| Crystal | Space group | Case | Method | Average relative linewidth ⟨Γ/ω⟩ at 300 K from the r2SCAN phonon Boltzmann equation [%] | Fraction of the phonon thermal conductivity carried by interband tunneling at 300 K (r2SCAN BTE) [%] |
|---|---|---|---|---|---|
| Ru2ZrSn | No. 225 | temperature: 300 | Boltzmann equation in r²SCAN | 0.22 | 0.81 |